Computed values

Within r²SCAN with spin–orbit coupling, alpha-NbO2 (I41/a, No. 88) (remark: The undoped crystal's own electrons and holes change the coefficient by 10 μV/K or more up to 10¹⁹ per cm³ at 600 K and up to 10²⁰ at 900 K, and the second set's often at heavier doping and lower temperature too. Those values, of which some even have their sign reversed, hang on the gap, and on giving electrons and holes the same relaxation time. r2SCAN usually makes a gap too narrow. HSE06 gives these bands a gap of 1.49 eV; The holes are so heavy that they may hop rather than move in bands, which the calculation assumes) is found to have an intrinsic Seebeck coefficient at 600 K of -313 μV K⁻¹ and an intrinsic Seebeck coefficient at 900 K of -212 μV K⁻¹.